{"formula": "monoclinic strontium aluminum tantalate", "sg": "C2/m", "xc": "AM05", "unit cell volume (20 atoms) [Å³]": 236.1}
{"formula": "pyrite-type tin dioxide", "xc": "MS-PBEl", "unit cell volume (Z = 4) [Å³]": 136.0, "volume per atom [Å³]": 11.33}